Calculated properties

r²SCAN predicts that the (-111) surface of Li4BiFeTe2O12 (P1) (remark: perhaps lowered by a distortion) has a γ_surf of 1.01 J/m².